Ti6AgIn (Pm-3)
functional: DFT-r2SCAN
cell volume V (Z = 1): 138.4 Å³

CsCdCl2Br (P4/mmm)
functional: BLYP
cell volume V: 170.6 Å³
number of formula units Z: 1

AsIn3O6 (R3)
functional: SevenNet-0 (machine-learned potential)
cell volume V (hexagonal axes): 399.7 Å³
number of atoms in the cell: 30

MgZr3N4 (I4/mmm)
functional: DFT-r2SCAN
cell volume V (16 atoms): 186.8 Å³
volume per atom: 11.67 Å³

SrAuSi3 (I4mm)
functional: revTPSS
cell volume V (10 atoms): 190.6 Å³

C28H26Si2 (P-1)
functional: SevenNet-0+D3(BJ) (machine-learned potential)
cell volume V: 603.4 Å³
number of atoms in the cell: 56

Sn2VO3(BO3) (P-1)
functional: r2SCAN+rVV10
cell volume V (80 atoms): 969.6 Å³

ScW7S16 (P-6m2)
functional: HSE06+D3
cell volume V (Z = 1): 413.0 Å³